- Mn3Ga in Pm: r2SCAN net moment per formula unit 0.00 μB
- Zr5AlSi2N in Cmcm: r2SCAN magnetic moment 0.00 μB per formula unit
- Fe2Ti2O7 in C2/m: r²SCAN+U magnetic moment 0.00 μB/formula unit
- Ti2VSe6 in C2/m: HISS (remark: other calculations of this phase find no net moment) net moment 1.53 μB per formula unit
- diiron nitride in P-31m: HSE06 total spin moment 6.31 μB per formula unit
- rocksalt thulium mononitride: PBE (remark: 4f moments left out) total spin moment 0.00 μB per formula unit
- Na3LiWO5 in P-1: r2SCAN total spin moment 0.00 μB/formula unit
- CuBe2GaTe4 in I-4: r²SCAN+rVV10 magnetic moment 0.00 μB/formula unit
- Ba2CaSbO6 in R-3: r2SCAN total magnetic moment 1.0 μB/formula unit
- SrFeTeO6 in C2: r²SCAN+U (remark: the magnetic order is undecided) total magnetic moment per formula unit 4.00 μB
- Bi3AsTe6 in R3m: r²SCAN+D4 magnetic moment per formula unit 0.00 μB
- MgZnOS in P6_3mc: r²SCANh net magnetic moment per formula unit 0.00 μB
- Ti2CrMoAl12 in P4/mmm: PBEsol (remark: another spin order may be lower) net moment 1.55 μB per formula unit
- TbCuOS in P4/nmm: r2SCAN (remark: 4f moments left out) total spin moment 0.00 μB/formula unit
- Mn2Ni4CdGa in R-3m: PBEsol (remark: another spin order may be lower) total spin moment per formula unit 8.32 μB
- Zr2WCd2 in I4/mmm: r2SCAN net moment 0.00 μB/formula unit